Q: What does optB88-vdW give for LuAg2Al intermetallic (Fm-3m, cubic)?
A: The volume of the conventional unit cell is 305.5 Å³ and the number of atoms in the cell is 16.

Q: What does LDA give for CsBH2F2 (P1, triclinic)?
A: The volume of the conventional unit cell is 183.8 Å³ and the number of atoms in the cell is 12.

Q: What does PBEsol give for CoCu5 intermetallic (P4/mmm, tetragonal)?
A: The volume of the conventional unit cell (6 atoms) is 66.99 Å³.

Q: What does PBEsol give for gallium aluminum nitride (Ga5AlN6) (P3m1, trigonal)?
A: The volume of the conventional unit cell (Z = 1) is 134.7 Å³.